Simulation summary

V₄Se₅S₄I₄ (space group P4/nmm) was studied in r2SCAN+D4, where its volume of the unit cell (Z = 2) equals 1008 Å³ and its volume per atom equals 29.64 Å³.

Within BEEF-vdW, ZnRb₂GeSe₄ (space group P4₂/mcm) is found to have a volume of the unit cell of 470.3 Å³, a number of formula units Z of 2 and a volume per atom of 29.40 Å³.

In₂BaO₄ (space group Fd3̄m) was studied in r2SCAN+rVV10, where its volume of the unit cell equals 891.0 Å³, its number of formula units Z equals 8 and its volume per atom equals 15.91 Å³.

Within DFT-r2SCAN, ZrGe₅N₈ (space group I4̄) is found to have a volume of the unit cell of 337.5 Å³ and a number of formula units Z of 2.

Within DFT-r2SCAN, LiAl3B2O8 (space group P21/c) is found to have a volume of the unit cell of 218.7 Å³, a number of formula units Z of 2 and a volume per atom of 7.810 Å³.

GaAlP2 (space group P-4m2) was studied in DFT-r2SCAN, where its volume of the unit cell equals 81.67 Å³ and its number of atoms in the cell equals 4.

CdSb4Te4 (space group P-3m1) was studied in r2SCAN+D4, where its volume of the unit cell equals 282.2 Å³, its number of formula units Z equals 1 and its volume per atom equals 31.36 Å³.

Within DFT-HSE06, Sr2NH (space group P-3m1) is found to have a volume of the unit cell (Z = 1) of 78.81 Å³.

Within EAM (force field), Pt₅Co₃ (space group P4/mmm) is found to have a volume of the unit cell (Z = 1) of 107.4 Å³ and a volume per atom of 13.42 Å³.

Within DFT-r2SCAN, Sn₄CoMn (space group I422) is found to have a volume of the unit cell (Z = 2) of 233.3 Å³ and a volume per atom of 19.44 Å³.

TlScO₄H₂ (space group Pm) was studied in r2SCAN+rVV10, where its volume of the unit cell (Z = 1) equals 90.88 Å³ and its volume per atom equals 11.36 Å³.

ScLu₃S₄F₄ (space group I4mm) was studied in DFT-PBEsol, where its volume of the unit cell (24 atoms) equals 350.0 Å³ and its volume per atom equals 14.59 Å³.